At the r2SCAN meta-GGA level, DyCuSi [No. 194] shows a mean Bader basin volume (Dy) of 16.4 Å³, a mean Bader basin volume (Cu) of 16.6 Å³ and a mean Bader basin volume (Si) of 22.2 Å³.
At the r2SCAN meta-GGA level, Cd2MgZn3Te6 [P1] shows a formation energy of -0.64 eV/atom.
According to HSE06 hybrid DFT, NaInTeSe [No. 9] has a calculated least direct gap of 2.15 eV, a calculated band gap with spin-orbit coupling of 2.00 eV and a calculated least direct gap with spin-orbit coupling of 2.00 eV.
At the r²SCAN0 level, VCdBr4 [C2/m] shows a net magnetic moment of 0.50 μB/atom.
At the rVV10 level, a neutral Pb interstitial in PbBrI [No. 166] (24-atom supercell, referenced to the pure elements) shows a formation energy of 1.64 eV.
At the r2SCAN meta-GGA level, Dy4Ni13C4 [Cmmm] shows a plasma frequency of 2.04 eV, a rms Fermi velocity of 2.00 ×10⁵ m/s, a resistivity times mean free path of 26.5 ×10⁻¹⁶ Ω m², a lowest plasma frequency of 1.82 eV, a highest plasma frequency of 2.14 eV and a resistivity times mean free path along best axis of 24.2 ×10⁻¹⁶ Ω m².
At the r²SCAN+rVV10 with HSE06 band edges level, Cr on Ti's site in Ba2TiS4 [P21/m] shows a transition level above valence band (-1/-2) of 3.12 eV and a transition level below conduction band (-1/-2) of 0.18 eV.
At the r2SCAN meta-GGA level, Ca3Fe4P4 [No. 217] shows a net magnetic moment of 0.00 μB/atom.
According to r²SCAN+SOC, ScNb2Co9 [No. 166] has a magnetic anisotropy constant of 3.64 MJ/m³, a magnetic anisotropy energy of 0.39 meV per magnetic atom, a magnetic anisotropy field of 8.5 T, a magnetic hardness parameter of 2.00, a bound on the energy product of 228 kJ/m³ and a spin magnetisation of 1.07 T.
According to r2SCAN meta-GGA, MgIrGa [No. 187] has a mean Bader basin volume (Mg) of 5.5 Å³, a mean Bader basin volume (Ir) of 26.4 Å³ and a mean Bader basin volume (Ga) of 15.7 Å³.
At the HSE06 hybrid DFT level, RbTlNiCl6 [P312] shows a calculated least direct gap of 3.52 eV and a calculated band gap with spin-orbit coupling of 3.49 eV.
At the r2SCAN meta-GGA level, Y2Ni6Ge3 [No. 189] shows an electrons per atom (filled shells, Y 4d) of 2.2, a band centre from the Fermi level (filled shells, Y 4d) of -2.85 eV, an electrons per atom (filled shells, Ni 3d) of 8.9, a band centre from the Fermi level (filled shells, Ni 3d) of -1.88 eV, an electrons per atom (filled shells, Ge 4s) of 1.4 and a band centre from the Fermi level (filled shells, Ge 4s) of -9.42 eV.
According to r²SCAN with HSE06 band edges, Si vacancy in Ag2MgSiS4 [I-4] (in the growth that favours it most) (remark: further charges may be stable) has a formation energy with Fermi level in mid gap of 2.37 eV.
According to r2SCAN meta-GGA, Ti2ZnGe3 [No. 38] (+1% biaxial strain parallel to (100)) (remark: without LO-TO splitting) has a highest zone-center phonon frequency of 305 cm-1.
At the r²SCAN+rVV10 level, Ba2CuAuP2 [P-6m2] shows a reflectance (450 nm) of 37 %, a reflectance (550 nm) of 44 %, a reflectance (633 nm) of 41 % and a reflectance (650 nm) of 40 %.
At the r²SCAN+U shifted to the HSE06 gap level, Mn6TiO12 [No. 2] shows a calculated onset above band gap of 0.17 eV, an onset of direct absorption at 10 per μm of 2.58 eV, a direct absorption at 589 nm of 2.6 per μm and an efficiency of an ideal solar cell 0.5 μm thick by direct absorption of 19.8 %.